Compound & Space group & Functional & Result \\
\hline
Zr4TiFe5 & P4/mmm & r²SCAN & formation energy relative to the convex hull 121 meV atom⁻¹; cohesive energy 5.12 eV atom⁻¹; electronic DOS g(E_F) 0.87 per eV per atom; bare electronic specific heat coefficient γ 20.5 mJ/(mol K²); ρ 7.13 g/cm³ \\
monoclinic Pd2Ca2Sb & C2/c & r²SCAN & formation energy relative to the convex hull 34 meV atom⁻¹; cohesive energy 3.89 eV atom⁻¹; electronic DOS g(E_F) 0.37 per eV per atom; bare electronic specific heat coefficient γ 4.35 mJ/(mol K²); ρ 6.12 g/cm³; formation energy E_f calculated with spin–orbit coupling (SOC) -0.906 eV atom⁻¹ \\
monoclinic AuCuPtLa2 & P21/m & r²SCAN & formation energy relative to the convex hull 87 meV atom⁻¹; cohesive energy 4.96 eV atom⁻¹; electronic DOS g(E_F) 0.64 per eV per atom; bare electronic specific heat coefficient γ 7.50 mJ/(mol K²); ρ 10.25 g/cm³; formation energy E_f calculated with spin–orbit coupling (SOC) -0.784 eV atom⁻¹ \\
rhombohedral Ga2Fe7Y3 & R-3m & r²SCAN & formation energy relative to the convex hull 121 meV atom⁻¹; cohesive energy 4.38 eV atom⁻¹; electronic DOS g(E_F) 0.59 per eV per atom; bare electronic specific heat coefficient γ 16.6 mJ/(mol K²); ρ 6.80 g/cm³ \\
LaY2ScP4 & P2/m & r²SCAN & formation energy relative to the convex hull 71 meV atom⁻¹; cohesive energy 5.46 eV atom⁻¹; electronic DOS g(E_F) 0.07 per eV per atom; bare electronic specific heat coefficient γ 1.36 mJ/(mol K²); ρ 4.34 g/cm³ \\
Ca4In3 & R-3 & r²SCAN & formation energy relative to the convex hull 24 meV atom⁻¹; cohesive energy 2.73 eV atom⁻¹; electronic DOS g(E_F) 0.48 per eV per atom; bare electronic specific heat coefficient γ 7.84 mJ/(mol K²); ρ 4.05 g/cm³ \\
Ba3Ir4Si16 & I4/mmm & r²SCAN & formation energy relative to the convex hull 83 meV atom⁻¹; cohesive energy 5.16 eV atom⁻¹; electronic DOS g(E_F) 0.56 per eV per atom; bare electronic specific heat coefficient γ 30.1 mJ/(mol K²); ρ 6.29 g/cm³; formation energy E_f calculated with spin–orbit coupling (SOC) -0.409 eV atom⁻¹ \\
hexagonal GaMg14Sb & P-6m2 & r²SCAN & formation energy relative to the convex hull 68 meV atom⁻¹; cohesive energy 1.88 eV atom⁻¹; electronic DOS g(E_F) 0.35 per eV per atom; bare electronic specific heat coefficient γ 13.0 mJ/(mol K²); ρ 2.50 g/cm³; formation energy E_f calculated with spin–orbit coupling (SOC) -0.044 eV atom⁻¹ \\